[PET-OMAD-S (machine-learned potential)] rhombohedral CdHgSTe [R3m, rhombohedral]: unit cell volume (hexagonal axes) = 353.9 Å³, number of formula units Z = 3
[PBE] helvite (Mn4Be3Si3O12S): unit cell volume = 573.2 Å³, number of formula units Z = 2, volume per atom = 12.46 Å³
[r2SCAN] tetragonal Sn4FeSc2Ge2 [I4/mmm, tetragonal]: unit cell volume (18 atoms) = 382.2 Å³
[r²SCAN+rVV10] monoclinic MnSbSe4 [P2/m, monoclinic]: unit cell volume (Z = 1) = 142.2 Å³